First-principles data

Q: What does r²SCAN give for rhombohedral La4Ag2ZnAl (R-3m)?
A: The La 5d projected DOS at the Fermi level (states/eV per La atom) is 1.33, the La 4f projected DOS at the Fermi level (states/eV per La atom) is 0.11, the Ag 4d projected DOS at the Fermi level (states/eV per Ag atom) is 0.11, the Zn 3d projected DOS at the Fermi level (states/eV per Zn atom) is 0.015 and the Al 3p projected DOS at the Fermi level (states/eV per Al atom) is 0.52.

Task: estimate the r²SCAN result for monoclinic Ba8Ag2As (Cm).
Answer: Ba 5d projected DOS at the Fermi level (states/eV per Ba atom) 0.74, Ag 4d projected DOS at the Fermi level (states/eV per Ag atom) 0.023, As 4s projected DOS at the Fermi level (states/eV per As atom) 0.014 and As 4p projected DOS at the Fermi level (states/eV per As atom) 0.10

Task: estimate the r²SCAN result for rhombohedral ordered Ga0.2Al0.8 (R-3m).
Answer: Ga 4s projected DOS at the Fermi level (states/eV per Ga atom) 0.14, Ga 4p projected DOS at the Fermi level (states/eV per Ga atom) 0.26 and Al 3p projected DOS at the Fermi level (states/eV per Al atom) 0.25

Task: estimate the r²SCAN result for monoclinic K2LiPt2O6 (C2/m).
Answer: Pt 5d projected DOS at the Fermi level (states/eV per Pt atom) 1.06 and O 2p projected DOS at the Fermi level (states/eV per O atom) 0.50

Q: What does r²SCAN give for monoclinic Y3CoPd (P2_1/m)?
A: The Y 4d projected DOS at the Fermi level (states/eV per Y atom) is 0.81, the Co 3d projected DOS at the Fermi level (states/eV per Co atom) is 0.37 and the Pd 4d projected DOS at the Fermi level (states/eV per Pd atom) is 0.095.

Task: estimate the r²SCAN result for Mo5Si3 (P63/mcm).
Answer: Mo 4d projected DOS at the Fermi level (states/eV per Mo atom) 1.22 and Si 3p projected DOS at the Fermi level (states/eV per Si atom) 0.067

Task: estimate the r²SCAN result for HfZrW4 (F-43m).
Answer: Hf 5d projected DOS at the Fermi level (states/eV per Hf atom) 0.29, Zr 4d projected DOS at the Fermi level (states/eV per Zr atom) 0.30 and W 5d projected DOS at the Fermi level (states/eV per W atom) 0.34

Q: What does r²SCAN give for orthorhombic LaPtAuAl5 (Imm2)?
A: The La 5d projected DOS at the Fermi level (states/eV per La atom) is 0.45, the La 4f projected DOS at the Fermi level (states/eV per La atom) is 0.12, the Pt 5d projected DOS at the Fermi level (states/eV per Pt atom) is 0.14, the Au 5d projected DOS at the Fermi level (states/eV per Au atom) is 0.070 and the Al 3p projected DOS at the Fermi level (states/eV per Al atom) is 0.22.

Task: estimate the r²SCAN result for tetragonal NiRu4Ir5 (P4/mmm).
Answer: Ni 3d projected DOS at the Fermi level (states/eV per Ni atom) 1.43, Ru 4d projected DOS at the Fermi level (states/eV per Ru atom) 1.01 and Ir 5d projected DOS at the Fermi level (states/eV per Ir atom) 0.72

Task: estimate the r²SCAN result for RbCuAm2S4 (Cmcm).
Answer: Cu 3d projected DOS at the Fermi level (states/eV per Cu atom) 0.28, Am 6d projected DOS at the Fermi level (states/eV per Am atom) 0.080, Am 5f projected DOS at the Fermi level (states/eV per Am atom) 1.60 and S 3p projected DOS at the Fermi level (states/eV per S atom) 0.27

Task: estimate the r²SCAN result for tetragonal FeNiIr6 (P4/mmm).
Answer: Fe 3d projected DOS at the Fermi level (states/eV per Fe atom) 0.50, Ni 3d projected DOS at the Fermi level (states/eV per Ni atom) 1.10 and Ir 5d projected DOS at the Fermi level (states/eV per Ir atom) 0.94

Task: estimate the r²SCAN result for rhombohedral Ni6Pt12Cu (R-3).
Answer: Ni 3d projected DOS at the Fermi level (states/eV per Ni atom) 1.31, Pt 5d projected DOS at the Fermi level (states/eV per Pt atom) 0.84 and Cu 3d projected DOS at the Fermi level (states/eV per Cu atom) 0.27

Task: estimate the r²SCAN result for tetragonal Mn2PtGe (P4/mmm).
Answer: Mn 3d projected DOS at the Fermi level (states/eV per Mn atom) 0.38, Pt 5d projected DOS at the Fermi level (states/eV per Pt atom) 0.28, Ge 4s projected DOS at the Fermi level (states/eV per Ge atom) 0.054 and Ge 4p projected DOS at the Fermi level (states/eV per Ge atom) 0.33

Q: What does r²SCAN give for monoclinic Sr2MgPt2Sn3 (Cm)?
A: The Sr 4d projected DOS at the Fermi level (states/eV per Sr atom) is 0.41, the Pt 5d projected DOS at the Fermi level (states/eV per Pt atom) is 0.17, the Sn 5s projected DOS at the Fermi level (states/eV per Sn atom) is 0.039 and the Sn 5p projected DOS at the Fermi level (states/eV per Sn atom) is 0.38.

Task: estimate the r²SCAN+rVV10 result for hexagonal Y6VBi2 (P-62m).
Answer: Y 4d projected DOS at the Fermi level (states/eV per Y atom) 0.63, V 3d projected DOS at the Fermi level (states/eV per V atom) 0.34, Bi 6s projected DOS at the Fermi level (states/eV per Bi atom) 0.008 and Bi 6p projected DOS at the Fermi level (states/eV per Bi atom) 0.061

Q: What does r²SCAN give for hexagonal LaNi2Zn3 (P6/mmm)?
A: The La 5d projected DOS at the Fermi level (states/eV per La atom) is 1.27, the La 4f projected DOS at the Fermi level (states/eV per La atom) is 0.092, the Ni 3d projected DOS at the Fermi level (states/eV per Ni atom) is 0.65 and the Zn 3d projected DOS at the Fermi level (states/eV per Zn atom) is 0.015.

Task: estimate the r²SCAN result for cubic CuAuSi (F-43m).
Answer: Cu 3d projected DOS at the Fermi level (states/eV per Cu atom) 0.14, Au 5d projected DOS at the Fermi level (states/eV per Au atom) 0.15 and Si 3p projected DOS at the Fermi level (states/eV per Si atom) 0.52

Task: estimate the r²SCAN result for tetragonal ZrNi2Ge2 (P4/nmm).
Answer: Zr 4d projected DOS at the Fermi level (states/eV per Zr atom) 0.60, Ni 3d projected DOS at the Fermi level (states/eV per Ni atom) 0.44, Ge 4s projected DOS at the Fermi level (states/eV per Ge atom) 0.021 and Ge 4p projected DOS at the Fermi level (states/eV per Ge atom) 0.18

Task: estimate the r²SCAN result for Ba2Pt4AuSn3 (P-4m2).
Answer: Ba 5d projected DOS at the Fermi level (states/eV per Ba atom) 0.47, Pt 5d projected DOS at the Fermi level (states/eV per Pt atom) 0.30, Au 5d projected DOS at the Fermi level (states/eV per Au atom) 0.12, Sn 5s projected DOS at the Fermi level (states/eV per Sn atom) 0.053 and Sn 5p projected DOS at the Fermi level (states/eV per Sn atom) 0.61

Task: estimate the r²SCAN result for monoclinic Ti2V4In3C3 (C2/c).
Answer: Ti 3d projected DOS at the Fermi level (states/eV per Ti atom) 0.70, V 3d projected DOS at the Fermi level (states/eV per V atom) 1.22, In 5s projected DOS at the Fermi level (states/eV per In atom) 0.015, In 5p projected DOS at the Fermi level (states/eV per In atom) 0.14 and C 2p projected DOS at the Fermi level (states/eV per C atom) 0.042

Q: What does r²SCAN give for Zr6TaZn5 (Immm)?
A: The Zr 4d projected DOS at the Fermi level (states/eV per Zr atom) is 1.13, the Ta 5d projected DOS at the Fermi level (states/eV per Ta atom) is 1.62 and the Zn 3d projected DOS at the Fermi level (states/eV per Zn atom) is 0.018.

Q: What does r²SCAN+rVV10 give for orthorhombic Y6CoTe2 (Amm2)?
A: The Y 4d projected DOS at the Fermi level (states/eV per Y atom) is 0.93, the Co 3d projected DOS at the Fermi level (states/eV per Co atom) is 0.51, the Te 5s projected DOS at the Fermi level (states/eV per Te atom) is 0.008 and the Te 5p projected DOS at the Fermi level (states/eV per Te atom) is 0.061.

Task: estimate the r²SCAN result for tetragonal Hf8In (I4/mmm).
Answer: Hf 5d projected DOS at the Fermi level (states/eV per Hf atom) 0.77, In 5s projected DOS at the Fermi level (states/eV per In atom) 0.071 and In 5p projected DOS at the Fermi level (states/eV per In atom) 0.27

Q: What does r²SCAN give for triclinic Fe4Ni5Rh2 (P-1)?
A: The Fe 3d projected DOS at the Fermi level (states/eV per Fe atom) is 0.56, the Ni 3d projected DOS at the Fermi level (states/eV per Ni atom) is 0.65 and the Rh 4d projected DOS at the Fermi level (states/eV per Rh atom) is 0.63.